Computed values

Q: What does HSE give for Mg2Co3In (Cmmm) (remark: doubtful)?
A: The unit-cell volume (Z = 2) is 202.3 Å³.

Q: What does GGA-PBE give for α-GaPO$_4$?
A: The unit-cell volume is 244.6 Å³ and the number of formula units Z is 3.